Simulation summary

When Ni2WO6 [Pbcn] is calculated with r2SCAN+U, the D<sub>calc</sub> is 7.09 g/cm3, the formation energy with respect to competing phases is 133 meV per atom and the N(E<sub>F</sub>) is 0.11 per eV per atom.
We ran GGA-PBEsol on RuZn5 [Immm] and found that its D<sub>calc</sub> is 8.84 g/cm3, its formation energy with respect to competing phases is 15 meV per atom and its N(E<sub>F</sub>) is 0.32 per eV per atom.
We ran r2SCAN+rVV10 on amorphous Si57B24Al19 oxide (remark: a learned potential made the glass; the cells have voids) and found that its material density is 2.24 g/cm3.
We ran r²SCAN on RbBe<sub>2</sub>BO<sub>3</sub>F<sub>2</sub> [R32] and found that its D<sub>calc</sub> is 2.96 g/cm3, its formation energy with respect to competing phases is -31 meV per atom and its cohesive energy (E<sub>coh</sub>) is 5.80 eV atom⁻¹.
When Ga<sub>3</sub>Pt<sub>4</sub>Ba<sub>2</sub>Sb [P-4m2] is calculated with r²SCAN, the D<sub>calc</sub> is 10.6 g/cm3.
When amorphous 80SnO<sub>2</sub>-12SiO<sub>2</sub>-8WO<sub>3</sub> (mol%) is calculated with r2SCAN+rVV10 (remark: a learned potential made the glass), the material density is 6.20 g/cm3.
We ran r²SCAN on Ta2Ge [I4/mcm] and found that its D<sub>calc</sub> is 14.37 g/cm3, its formation energy with respect to competing phases is 59 meV per atom, its cohesive energy (E<sub>coh</sub>) is 6.93 eV atom⁻¹ and its N(E<sub>F</sub>) is 0.59 per eV per atom.
When amorphous 62.6In<sub>2</sub>O<sub>3</sub>-29.3SnO<sub>2</sub>-8.1ZrO<sub>2</sub> (mol%) is calculated with r2SCAN+rVV10 (remark: a learned potential made the glass), the material density is 6.75 g/cm3.
We ran r2SCAN+rVV10 on amorphous 51.5La<sub>2</sub>O<sub>3</sub>-48.5ZrO<sub>2</sub> (mol%) (remark: a learned potential made the glass) and found that its material density is 5.888 g/cm3, its Young's modulus of elasticity is 89.277 GPa, its average cation coordination is 6.412, its average distance between bonded atoms is 2.364 Å and its formation energy relative to the pure elements is -3.696 eV atom⁻¹.
We ran r²SCAN on Ga<sub>2</sub>SiTe [I-42d] and found that its D<sub>calc</sub> is 4.75 g/cm3, its formation energy with respect to competing phases is 25 meV per atom and its cohesive energy (E<sub>coh</sub>) is 3.35 eV atom⁻¹.
We ran r²SCAN on InNi<sub>2</sub>Sc [Fm-3m] and found that its D<sub>calc</sub> is 7.65 g/cm3, its formation energy with respect to competing phases is 7 meV per atom, its cohesive energy (E<sub>coh</sub>) is 4.39 eV atom⁻¹ and its N(E<sub>F</sub>) is 0.58 per eV per atom.
When IrY<sub>3</sub> [Pnma] is calculated with r²SCAN, the D<sub>calc</sub> is 7.01 g/cm3, the formation energy with respect to competing phases is 2 meV per atom, the cohesive energy (E<sub>coh</sub>) is 5.47 eV atom⁻¹ and the N(E<sub>F</sub>) is 0.98 per eV per atom.
When Pd<sub>7</sub>Fe [Fm-3m] (biaxial ε<sub>∥</sub> = +2.25%, (110) plane) is calculated with GGA-PBEsol, the D<sub>calc</sub> is 11.33 g/cm3, the average nearest-neighbor distance ⟨d<sub>NN</sub>⟩ is 2.674 Å, the shortest Fe nearest-neighbour distance is 2.674 Å, the maximum first-shell Fe–neighbour separation r<sub>max</sub> is 2.785 Å and the strain along the (110) plane normal is -1.818 %.
When Cr<sub>2</sub>WV<sub>6</sub> [P-1] is calculated with r²SCAN, the D<sub>calc</sub> is 8.21 g/cm3.
When ZnTeO<sub>4</sub> [P2/c] is calculated with r²SCAN, the D<sub>calc</sub> is 6.38 g/cm3, the formation energy with respect to competing phases is -19 meV per atom and the cohesive energy (E<sub>coh</sub>) is 3.77 eV atom⁻¹.
We ran r2SCAN+U on Ni<sub>2</sub>RaF<sub>6</sub> [P-31m] and found that its D<sub>calc</sub> is 5.34 g/cm3 and its formation energy with respect to competing phases is 35 meV per atom.